First-principles data

With r2SCAN, we obtain for tetragonal Au₅ZnSb (gold zinc antimonide) in P4/mmm an Im ε_inter at ħω = 3 eV of 6.4 and an Im ε_inter at ħω = 5 eV of 4.9.
With r2SCAN, we obtain for orthorhombic Sc₂Ag₄Zn₅ intermetallic in Fmmm a D(EF) of 0.57 per eV per atom.